{"formula": "AlYN2", "sg": "Pna21", "case": "wavelength: 589", "xc": "HSE06 with independent particles, at 589 nm", "HSE06 refractive index at 589 nm (for photon energies below the direct gap)": 2.27, "birefringence Δn at 589 nm from the HSE06 band structure (for a photon energy below the direct gap)": 0.051}